Calculated properties

## TaMnRh6 (space group P4/mmm)
r2SCAN results
remark: other calculations of this phase find no net moment
net magnetic moment: 3.66 μB per formula unit

## CdCl2-type FeCl2
r2SCANh results
remark: in its own antiferromagnetic order
total magnetic moment: 0.00 μB/formula unit

## FeBiI (space group Pmn21)
r2SCAN results
remark: another spin order may be lower
net magnetic moment: 1.95 μB/formula unit

## D03 Fe3Be (space group Fm-3m)
r2SCAN results
total magnetic moment: 7.62 μB per formula unit

## Na2Sc2SnS6 (space group C2/m)
r2SCAN results
magnetic moment: 0.00 μB per formula unit

## Y3PuS6 (space group P21/m)
r2SCAN results
net moment: 0.00 μB/formula unit

## Zn3Te2Se (space group Cc)
r2SCAN+rVV10 results
magnetic moment: 0.00 μB per formula unit

## rock-salt MnO (space group Fm-3m)
r2SCAN+U results
remark: in its own antiferromagnetic order
total spin moment: 0.00 μB per formula unit

## CsNaMnH6 (space group F-43m)
LDA results
remark: another spin order may be lower
total magnetic moment: 3.00 μB per formula unit

## Y3TiO (space group Pm-3m)
AM05 results
remark: another spin order may be lower
total magnetic moment per formula unit: 0.78 μ_B

## KC6 (space group P63/mmc)
r2SCAN results
total magnetic moment: 0.00 μB per formula unit

## Rh4Co6NiRu (space group P-1)
HSE12s results
remark: doubtful: the cell isn't fully relaxed; another spin order may be lower
magnetic moment: 21.59 μB per formula unit